Calculations on Hf2InN3 (space group Immm) with PET-OMat-S (machine-learned potential) yield a unit cell volume (12 atoms) of 146.7 Å³.
With r2SCAN, we obtain for Hf$_3$Ge$_2$ (space group P4/mbm) a conventional cell volume (10 atoms) of 187.5 Å³ and a volume per atom of 18.75 Å³.
Calculations on BaSrHfTiO$_6$ (space group F$\bar{4}$3m) with SevenNet-l3i5 (machine-learned potential) yield a cell volume V of 543.3 Å³, a number of formula units Z of 4 and a volume per atom of 13.58 Å³.
With vdW-DF2, we obtain for RhPtCu$_2$Te$_8$ (space group C2/m) a unit-cell volume (Z = 2) of 708.4 Å³.
With r2SCAN, we obtain for Dy$_3$WO$_6$(BO$_3$) (space group P6$_3$) a volume of the conventional unit cell (28 atoms) of 329.3 Å³.
With r²SCAN+U, we obtain for BiCoSeO6 (space group P-31c) a cell volume V of 208.4 Å³ and a number of atoms in the cell of 18.
With MACE-MPA-0 (machine-learned potential), we obtain for Hf$_5$CrN$_6$ (space group P4/mmm) a unit cell volume of 135.5 Å³ and a number of atoms in the cell of 12.
With r2SCAN, we obtain for GeScBiTe$_4$ (space group Cmme) a conventional cell volume of 888.7 Å³ and a number of formula units Z of 4.
With r²SCAN+SOC, we obtain for Cu$_2$HgSnSe$_3$Te (space group Cm) a cell volume V (16 atoms) of 415.3 Å³.
Calculations on CrCdO$_6$I (space group P312) with PET-OMat-S (machine-learned potential) (remark: not the ground state) yield a unit cell volume (Z = 1) of 114.5 Å³.
Calculations on LiCu5Pt6O12 (space group P2/m) with r2SCAN yield a cell volume V of 282.2 Å³ and a number of formula units Z of 1.
With PET-OMat-S (machine-learned potential), we obtain for GaAlP$_2$ (space group P3m1) a cell volume V of 83.59 Å³ and a number of formula units Z of 1.
With EAM (force field), we obtain for TaTiCo$_2$ (space group P4/mmm) a unit cell volume of 56.53 Å³, a number of atoms in the cell of 4 and a volume per atom of 14.13 Å³.
With HSE06, we obtain for Ba$_3$La$_6$CoNi$_2$ (space group P$\bar{3}$1m) a volume of the conventional unit cell of 463.8 Å³ and a number of atoms in the cell of 12.
Calculations on D022 TaPd$_3$ (space group I4/mmm) with BEEF-vdW yield a unit cell volume of 126.3 Å³ and a number of formula units Z of 2.
Calculations on Ti4Ni (space group I4/m) with r2SCAN yield a cell volume V (10 atoms) of 154.8 Å³.
Calculations on BaAuInO4 (space group P2/c) with r2SCAN yield a unit cell volume of 239.1 Å³ and a number of formula units Z of 2.
With PBEsol, we obtain for 1T-PdSe2 (space group P-3m1) a unit cell volume of 57.50 Å³ and a number of formula units Z of 1.
With PBEsol, we obtain for MgYCuZn (space group F$\bar{4}$3m) a unit-cell volume (16 atoms) of 293.0 Å³.
With r2SCAN, we obtain for TiRuAs$_2$O$_8$ (space group Amm2) a volume of the unit cell (24 atoms) of 303.7 Å³.
Calculations on ZrNBr (space group Pmmn) with r²SCAN+D4 yield a unit-cell volume of 131.0 Å³ and a number of atoms in the cell of 6.
Calculations on YBiGa$_2$O$_6$ (space group R3) with MACE-MPA-0 (machine-learned potential) yield a cell volume V (hexagonal axes, 30 atoms) of 366.2 Å³.
Calculations on IrZnIn (space group Pmmm) with r2SCAN yield a cell volume of 56.94 Å³ and a number of formula units Z of 1.
Calculations on AlB2-type TiB2 (space group P6/mmm) with PBEsol yield a unit cell volume of 25.21 Å³ and a number of atoms in the cell of 3.
Calculations on Sr$_3$Lu$_2$O$_5$Te (space group P4/mmm) with r2SCAN yield a unit-cell volume (11 atoms) of 208.7 Å³.
Calculations on Li$_7$MnTa$_8$O$_{24}$ (space group C2/m) with r2SCAN yield a cell volume V of 890.4 Å³ and a number of atoms in the cell of 80.
Calculations on LaBiO$_3$ (space group P4/nmm) with r²SCAN+U yield a unit cell volume (Z = 2) of 174.1 Å³ and a volume per atom of 17.41 Å³.
With r2SCAN, we obtain for Sr$_3$Cu$_2$Fe$_2$O$_5$Se$_2$ (space group I4/mmm) a volume of the conventional unit cell (28 atoms) of 422.0 Å³.
With r2SCAN, we obtain for YNi2Zn10 (space group Fmmm) a cell volume V (52 atoms) of 751.4 Å³.
Calculations on Ta$_2$W$_2$CN$_3$ (space group P3m1) with PET-OMat-S (machine-learned potential) yield a unit cell volume of 86.06 Å³ and a number of formula units Z of 1.
Calculations on SrMg$_2$Ir$_2$ (space group I4/mmm) with N12 yield a unit cell volume (10 atoms) of 207.4 Å³.
Calculations on MgCu4Ge2 (space group R-3m) with r2SCAN yield a volume of the conventional unit cell (hexagonal axes) of 307.9 Å³ and a number of atoms in the cell of 21.